Computed values

Task: estimate the r²SCAN result for RhMo₄Zr₉ in P6₃/mmc, hexagonal.
Answer: electrons per atom (filled shells, Zr 4d) 3.0, band centre from the Fermi level (filled shells, Zr 4d) -1.62 eV, electrons per atom (filled shells, Mo 4d) 5.3, band centre from the Fermi level (filled shells, Mo 4d) -2.03 eV, electrons per atom (filled shells, Rh 4d) 8.3 and band centre from the Fermi level (filled shells, Rh 4d) -3.41 eV

Q: What does r2SCAN+U and HSE06 give for CoKRb₂F₆ in C2/m, monoclinic (remark: has imaginary modes)?
A: The electronic permittivity is 2.14, the ionic permittivity is 5.36, the refractive index is 1.46, the birefringence is 0.009, the reflectance below the gap is 0.035 and the electronic polarisability is 11.3 Å³ per formula unit.

Q: What does r²SCAN give for CaPdZn2 in Pnma?
A: The resistivity times mean free path along worst axis is 21.5 ×10⁻¹⁶ Ω m².

Q: What does AM05 give for Ba₆Se₃Te₂S in C2/m, monoclinic (remark: doubtful: it includes the strain energy of another functional's geometry)?
A: The energy of formation is -1.93 eV/atom.

Task: estimate the r2SCAN and r2SCAN+rVV10 result for BeSiSb₂ in I4̄2d, tetragonal.
Answer: electronic permittivity 12.1, ionic permittivity 0.31, refractive index 3.48, birefringence 0.015, reflectance below the gap 0.307 and electronic polarisability 18.3 Å³ per formula unit

Task: estimate the PBEsol+DMFT result for Fe5Ge in C2/m.
Answer: largest lasting moment of a d shell in the paramagnet 2.262 μB and largest instantaneous moment of a d shell 2.565 μB

Task: estimate the r²SCAN result for Sn₄PtIr₃Ba₂ in P4̄m2, tetragonal.
Answer: width of hyperbolic range 0.00 eV and mean interband ε2 from 800 to 2500 nm 36

Q: What does r²SCAN give for AuSrBaGe₃ in Fmmm, orthorhombic?
A: The states at the Fermi level is 0.15 per eV per atom.

Q: What does r²SCAN give for Ga₃CdSr in I4̄m2, tetragonal?
A: The permittivity at 633 nm (ε1) is 3.0 and the permittivity at 633 nm (ε2) is 35.

Q: What does r²SCAN give for AlPdIrHf in F4̄3m, cubic?
A: The calculated band gap is 0.00 eV.

Q: What does PBEsol give for Ag₃Gd₃Si₂Ge in P6̄2m, hexagonal?
A: The net moment is 2.35 μB/atom.

Q: What does r²SCAN give for La2GeN in Cmcm?
A: The interband ε2 (3 eV) is 10 and the interband ε2 (5 eV) is 8.6.